First-principles data

1. CoNiSe2 [P-3m1, #164]: DFT-PBEsol unit cell volume 57.47 Å³, number of atoms in the cell 4
2. SnO2 [Pnma, #62]: SevenNet-l3i5 (machine-learned potential) unit-cell volume (Z = 4) 147.0 Å³
3. MnFe2ZnN [P4/mmm, #123]: optB88-vdW unit-cell volume 53.30 Å³, number of formula units Z 1
4. Al5N4As [Imm2, #44]: DFT-HSE06 volume of the unit cell 241.7 Å³, number of formula units Z 2, volume per atom 12.09 Å³
5. Zn4S2TeSe [I-42m]: DFT-PBE cell volume 374.2 Å³, number of formula units Z 2, volume per atom 23.39 Å³
6. ordered Ta1.6Nb0.4C [C2/m, #12]: r²SCAN+rVV10 cell volume V (30 atoms) 413.4 Å³
7. NiO2F [C2221, #20]: PET-OMat-S (machine-learned potential) unit cell volume 171.9 Å³, number of formula units Z 4
8. InGaAs2 [P3m1, #156]: GFN1-xTB (tight binding) unit cell volume 201.7 Å³, number of formula units Z 2
9. Cs2CoF6 [Fm-3m, #225]: DFT-PBEsol (remark: doubtful) cell volume (36 atoms) 691.2 Å³
10. In2SeS [Cm, #8]: SevenNet-l3i5+D3(BJ) (machine-learned potential) unit cell volume 676.6 Å³, number of formula units Z 6
11. Na2ZnSiO4 [Pc]: DFT-r2SCAN conventional cell volume (16 atoms) 199.5 Å³
12. β-InSe [P63/mmc, #194]: PET-OMAD-S+D3(BJ) (machine-learned potential) unit cell volume 220.0 Å³, number of formula units Z 4, volume per atom 27.50 Å³